Computed values

compound	space group	case	method	remark	result
Ni4Ru	R-3m	-	HISS	doubtful: the cell isn't fully relaxed	density of states N(E) averaged over approximately EF ± 0.2 eV 0.415 states/eV per atom; near-EF spin polarization -42.44 %; maximum atom-resolved spin moment 1.415 μB
SnCd4Ca5	P4/mmm	on the lattice of Ca5In4Sn	DFT (PBEsol)	-	density of states N(E) averaged over approximately EF ± 0.2 eV 0.640 states/eV per atom
Cu3Si	Cmmm	-	DFT (PBEsol)	-	density of states N(E) averaged over approximately EF ± 0.2 eV 0.270 states/eV per atom; average vF 9.222 10⁵ m/s; polarization-averaged intraband plasma energy 7.753 eV; ⟨ρλ⟩ (orientational average) 8.275 10⁻¹⁶ Ω m²
UPAs(100) surface	P4/nmm	7.6 Å film	DFT (PBEsol)	-	density of states N(E) averaged over approximately EF ± 0.2 eV 1.517 states/eV per atom; near-EF spin polarization 68.80 %; maximum atom-resolved spin moment 1.342 μB
NiMo2W2	P1	-0.75% biaxial strain in the (001) plane	DFT (PBEsol)	doubtful: it relaxed to a cell whose proportions differ from the given one's by over 8%	density of states N(E) averaged over approximately EF ± 0.2 eV 1.050 states/eV per atom; energy relative to the unstrained structure 1.637 meV atom⁻¹; mean in-plane stress σ∥ (positive = tensile) -2.136 GPa
Ru2TaSi	P4/mmm	-	rSCAN	-	density of states N(E) averaged over approximately EF ± 0.2 eV 0.607 states/eV per atom; average vF 4.776 10⁵ m/s
Cu2Mg2La	I4/mmm	-	MS2	-	density of states N(E) averaged over approximately EF ± 0.2 eV 0.661 states/eV per atom
Ga5MgPt4	Cm	-	hybrid DFT (HSE06)	-	density of states N(E) averaged over approximately EF ± 0.2 eV 0.216 states/eV per atom
Ga2MnS4	P-3m1	-	rVV10	not the ground state	density of states N(E) averaged over approximately EF ± 0.2 eV 0.185 states/eV per atom; near-EF spin polarization 43.54 %; isotropic shear modulus μ (Hill approximation) 20.50 GPa; VRH Young's modulus 52.68 GPa; C11 94.81 GPa; C12 32.25 GPa
Cd4AuIrBa2	Amm2	-	DFT (r2SCAN)	-	density of states N(E) averaged over approximately EF ± 0.2 eV 0.476 states/eV per atom
BeCdGe2Bi4	I-4	-	DFT (PBEsol)	-	density of states N(E) averaged over approximately EF ± 0.2 eV 0.136 states/eV per atom; isotropic shear modulus μ (Hill approximation) 17.33 GPa; VRH Young's modulus 45.92 GPa; C11 58.28 GPa; C12 36.73 GPa; C13 35.68 GPa
InCoIrSc(110) surface	F-43m	6.7 Å film	hybrid DFT (HSE06)	-	density of states N(E) averaged over approximately EF ± 0.2 eV 0.450 states/eV per atom
Zr3S5Te	P3m1	-1.5% uniaxial strain along [11-20]	rVV10	-	density of states N(E) averaged over approximately EF ± 0.2 eV 0.239 states/eV per atom; energy relative to the unstrained structure 1.701 meV atom⁻¹; stress along the uniaxial loading direction (positive for tension) -1.462 GPa
In6Ag3Ba2(10-10) surface	P-62m	22.3 Å film	DFT (PBEsol)	doubtful	density of states N(E) averaged over approximately EF ± 0.2 eV 0.425 states/eV per atom
GaAu2BaGe	I-4m2	-1.5% biaxial strain in the (110) plane	mBEEF	-	density of states N(E) averaged over approximately EF ± 0.2 eV 0.421 states/eV per atom; energy relative to the unstrained structure 2.024 meV atom⁻¹; mean in-plane stress σ∥ (positive = tensile) -1.009 GPa
Zr3NbGa2C2	P3m1	-	DFT (r2SCAN)	-	density of states N(E) averaged over approximately EF ± 0.2 eV 0.343 states/eV per atom